## WSiC<sub>2</sub> (R3m, no. 160)
r2SCAN results
volume of the conventional unit cell (hexagonal axes): 139.4 Å³
number of formula units Z: 3
volume per atom: 11.62 Å³

## L21 Ru<sub>2</sub>TiSn
vdW-DF3-opt2 results
unit-cell volume (Z = 4): 244.5 Å³

## Pb3SSe2 (I4/mmm)
PBEsol results
cell volume (Z = 2): 330.3 Å³
volume per atom: 27.52 Å³

## Hf2WMo3N6 (P3m1)
PBEsol results
volume of the unit cell: 124.5 Å³
number of formula units Z: 1

## wurtzite-kesterite Ag<sub>2</sub>ZnSiS<sub>4</sub>
r2SCAN results
volume of the conventional unit cell: 333.3 Å³
number of atoms in the cell: 16

## MoNbRuCu (P2/m, no. 10)
MACE-MPA-0 (machine-learned potential) results
unit-cell volume: 59.96 Å³
number of formula units Z: 1
volume per atom: 14.99 Å³

## NaBrF<sub>6</sub> (R-3, no. 148)
PBEsol results
unit cell volume (hexagonal axes, 24 atoms): 323.9 Å³
volume per atom: 13.49 Å³

## SrCaTa<sub>2</sub>O<sub>6</sub> (Imm2, no. 44)
r2SCAN results
cell volume V: 255.4 Å³
number of formula units Z: 2

## Hg<sub>4</sub>Se<sub>2</sub>STe (I-42m, no. 121)
PBEsol results
conventional cell volume (16 atoms): 469.7 Å³

## Co<sub>2</sub>Si<sub>2</sub>Ge (P-3m1, no. 164)
r2SCAN results
unit cell volume (Z = 1): 61.25 Å³
volume per atom: 12.25 Å³

## ZnBe6O7 (R3)
HSE06 results
cell volume V (hexagonal axes, Z = 3): 311.2 Å³

## La<sub>2</sub>Ir<sub>3</sub>PdSi<sub>4</sub> (P-4m2, no. 115)
HSEsol results
unit cell volume: 172.9 Å³
number of formula units Z: 1
volume per atom: 17.29 Å³

## zinc-blende BP (F-43m)
CHGNet 0.3.0 (machine-learned potential) results
volume of the conventional unit cell (Z = 4): 93.64 Å³
volume per atom: 11.70 Å³

## NaCd2GaO4 (I-42m)
r2SCANh+SOC results
unit cell volume (Z = 2): 230.7 Å³

## cubic calcium zirconium oxide
r2SCAN results
volume of the unit cell: 69.52 Å³
number of formula units Z: 1
volume per atom: 13.90 Å³

## TlIn2Bi2 (P-3m1)
r2SCAN+rVV10 results
unit cell volume: 165.8 Å³
number of atoms in the cell: 5

## MoCrP (P-62m, no. 189)
r2SCAN results
cell volume: 116.8 Å³
number of formula units Z: 3

## CuSeO3 (Pbca)
r2SCAN+U results
unit cell volume (Z = 8): 515.6 Å³
volume per atom: 12.89 Å³

## CoNiAg2 (P-6m2)
r2SCAN results
cell volume: 113.2 Å³
number of formula units Z: 2
volume per atom: 14.15 Å³

## MnCo (R-3m, no. 166)
r2SCAN results
unit cell volume (hexagonal axes): 147.0 Å³
number of atoms in the cell: 12

## NbS (niobium(II) sulfide) (P-6m2, no. 187)
PBEsol results
conventional cell volume: 30.34 Å³
number of formula units Z: 1

## HfWSe4 (P2/m)
r2SCAN+rVV10 results
unit cell volume (Z = 1): 134.7 Å³

## HgZnSeTe (R3m, no. 160)
PBEsol results
volume of the conventional unit cell (hexagonal axes, 12 atoms): 272.5 Å³
volume per atom: 22.71 Å³

## CuBC<sub>4</sub>N<sub>4</sub> (copper(I) tetracyanoborate) (P-43m, no. 215)
r2SCAN+rVV10 results
cell volume: 154.9 Å³
number of formula units Z: 1